Within r2SCAN, Zn₃RuZr₂ (space group R3̄m, no. 166) is found to have a color coordinate L* of 80, an a* (CIELAB colour) of -1, a b* value of 2 and a CIELAB chroma of 3.

Within r2SCAN, LaPdAuSn2 (space group P21/m) is found to have a color coordinate L* of 79, an a* (CIELAB colour) of -2, a b* value of 8 and a CIELAB chroma of 8.

Ga₂Zn₂Pt₂Sc (space group R3̄m, no. 166) was studied in r2SCAN, where its color coordinate L* equals 77, its a* (CIELAB colour) equals -1, its b* value equals 2 and its CIELAB chroma equals 2.

Within r2SCAN, Ga₈Rh₂Co₃ (space group Cmmm, no. 65) is found to have a color coordinate L* of 77, an a* (CIELAB colour) of 0.00, a b* value of 9 and a CIELAB chroma of 9.

Pd₉ScY₂ (space group P4/mmm, no. 123) was studied in r2SCAN, where its color coordinate L* equals 78, its a* (CIELAB colour) equals -2, its b* value equals -8 and its CIELAB chroma equals 8.

ZrPuB₄ (space group P6/mmm, no. 191) was studied in r2SCAN, where its color coordinate L* equals 75, its a* (CIELAB colour) equals 1, its b* value equals 3 and its CIELAB chroma equals 3.

CdRh₄Gd (space group F4̄3m, no. 216) was studied in r2SCAN, where its color coordinate L* equals 84, its a* (CIELAB colour) equals 1, its b* value equals 3 and its CIELAB chroma equals 3.

Au₂Ag₂Ge (space group C2/m, no. 12) was studied in r2SCAN, where its color coordinate L* equals 85, its a* (CIELAB colour) equals 2, its b* value equals 2 and its CIELAB chroma equals 3.